Simulation summary

MACE-MPA-0 (machine-learned potential) run on orthorhombic Pd2BaSi (#59) finished: cell volume V = 188.1 Å³, number of atoms in the cell = 8
r2SCAN+D3(BJ) run on tetragonal Ag2MgSiS4 (#121) finished: cell volume V = 340.9 Å³, number of atoms in the cell = 16, volume per atom = 21.31 Å³
HSE06 run on rhombohedral CuAg6 (#148) finished: cell volume V (hexagonal axes, 21 atoms) = 356.5 Å³, volume per atom = 16.97 Å³
MEAM (force field) run on Mn2Co (I41/amd) (remark: not the ground state) finished: cell volume V = 281.8 Å³, number of atoms in the cell = 24
r2SCAN+U+rVV10 run on rhombohedral BiFeO3 (bismuth iron oxide) (#148) finished: cell volume V (hexagonal axes, 30 atoms) = 438.9 Å³, volume per atom = 14.63 Å³
r²SCAN run on SrY2S4 (Cmcm) finished: cell volume V (Z = 4) = 694.7 Å³, volume per atom = 24.81 Å³
LDA run on monoclinic KSb (#14) finished: cell volume V (16 atoms) = 561.8 Å³, volume per atom = 35.11 Å³
MS-PBEl run on MoSi2-type AlAu2 (I4/mmm) finished: cell volume V (6 atoms) = 96.90 Å³
LC-ωPBE run on Cs3NaMoWO8 (P3m1) finished: cell volume V = 293.3 Å³, number of atoms in the cell = 14
r²SCAN run on cubic TiSi31 (#217) finished: cell volume V = 1310 Å³, number of formula units Z = 2
r²SCAN run on trigonal CaRb3As2O6 (#164) finished: cell volume V (12 atoms) = 231.0 Å³, volume per atom = 19.25 Å³
r2SCAN+rVV10 run on monoclinic AlSeBr7 (#7) finished: cell volume V = 603.4 Å³, number of formula units Z = 2
SCAN+rVV10 run on trigonal ZnRbSbI6 (#149) finished: cell volume V = 392.3 Å³, number of formula units Z = 1, volume per atom = 43.59 Å³
r2SCAN+rVV10 run on TaSe2S (Cmcm) finished: cell volume V = 333.0 Å³, number of atoms in the cell = 16
TM run on tetragonal Al3In2As5 (#119) finished: cell volume V = 492.2 Å³, number of formula units Z = 2
rVV10 run on hexagonal Mo3ReSe8 (#187) finished: cell volume V (12 atoms) = 255.3 Å³